First-principles data

At the DFT (r2SCAN) level, the (100) tetragonal CaTiO$_{3}$ surface (O termination above CaTiO) shows a computed surface bandgap E$_{g}$ of 2.74 eV.

According to DFT (r2SCAN), the (010) Cu$_{2}$CdSiSe$_{3}$S surface [Cm, #8] (Cu termination above Se) has a computed surface bandgap E$_{g}$ of 0.92 eV.